Calculations on In1 Ni2 Y2 [Immm, No. 71] with PBEsol+DMFT yield an electronic heat capacity coefficient γ of 10.375 mJ/(mol K²).
With PBEsol+DMFT, we obtain for Pt1 V1 [Pm-3m, No. 221] (cell parameters taken from TiPt) an electronic heat capacity coefficient γ of 36.66 mJ/(mol K²).
Calculations on B1 Ni1 Pt2 Y1 [P4/mmm, No. 123] with PBEsol+DMFT yield an electronic heat capacity coefficient γ of 8.330 mJ/(mol K²).
With PBEsol+DMFT, we obtain for C1 Fe2 Sn1 W1 [P4/mmm, No. 123] (-1% (001) biaxial strain) an electronic heat capacity coefficient γ of 95.30 mJ/(mol K²).